Simulation summary

Crystal & Symmetry & Theory & Result \\
\hline
PdMn7 & Fm-3m & SevenNet-l3i5 (machine-learned potential) & cell volume V (Z = 4) 360.4 Å³ \\
PrOs2 & Fd-3m & r2SCAN+rVV10 & cell volume V 451.9 Å³; number of formula units Z 8 \\
NaBa2AlO4 & Pnma & HSE06 & cell volume V (Z = 4) 544.6 Å³ \\
L11 PtCu & R-3m & r²SCAN & cell volume V (hexagonal axes, Z = 3) 81.92 Å³ \\